Simulation summary

compound & symmetry & system & theory & result \\
\hline
rhombohedral Mg1 Ni1 O12 P3 Ti1 & R3c & - & r2SCAN+U & partial DOS of Ni 3d states at E$_{F}$ per eV and Ni atom 0.36; partial DOS of Ti 3d states at E$_{F}$ per eV and Ti atom 0.004; partial DOS of P 3p states at E$_{F}$ per eV and P atom 0.004; partial DOS of O 2p states at E$_{F}$ per eV and O atom 0.10 \\
tetragonal Cu1 Ti1 Zr2 & P4$_{2}$/mmc & - & PET-MAD-S 1.6 (machine-learned potential) & min. optical phonon freq. at Γ (imag. as negative) 91.96 cm^-1 \\
monoclinic Sb2 V3 & C2/m & - & DFT (r2SCAN) & bulk modulus B 61 GPa \\
hexagonal Sb1 Sn5 & P6/mmm & - & DFT (r2SCAN) & reflectance dip wavelength 630 nm; reflectivity at the bottom of the spectral dip 77 % \\
orthorhombic Nb2 Ta1 & Cmmm & - & DFT (PBEsol) & intrinsic resistivity at 300 K 18.6 μΩ-cm \\
Ba2ZnGa4Al3 & P-4m2 & - & DFT (r2SCAN) & optical dielectric constant (real part, 633 nm) 3.7; ε$_{2}$ at 633 nm 25 \\
tetragonal Cu1 La1 Sb2 & P4/nmm & - & DFT (r2SCAN) & V/N 25.1 Å³ per atom \\
tetragonal Ga3 La2 Pd1 Pt4 & P$\bar{4}$m2 & - & DFT (r2SCAN) & unscreened Drude ħω_p 3.58 eV; minimum unscreened ħω_p over polarizations 3.06 eV; lowest-energy plasmon 12.75 eV; Q$_{LSP}$ (−ε′/ε″) at 633 nm 0.23; solar-weighted absorptance of an optically thick sample 41 %; VLT (10 nm film) 33 % \\
monoclinic Bi1 F8 Ta1 & P2$_{1}$/m & - & r2SCAN+rVV10 & number of 2p electrons per fluorine atom in filled states 5.5; occupied F 2p band center relative to the valence band maximum -2.84 eV \\
cubic B4 Pd12 Y1 & Im$\bar{3}$ & - & DFT (r2SCAN) & mean Bader charge on yttrium atoms 1.79 e; mean Bader charge on palladium atoms -0.22 e; mean Bader charge on boron atoms 0.21 e \\
tetragonal Ir5 Sc1 Ti4 & P4/mmm & - & SevenNet-l3i5 (machine-learned potential) & formation energy per atom -0.93 eV/atom \\
orthorhombic Ge4 Pb1 Sn1 & Imm2 & +4.5% shear strain between [010] and [100] & PET-OMAD-S (machine-learned potential) & strain energy 2.358 meV per atom; shear component of the stress tensor 0.607 GPa \\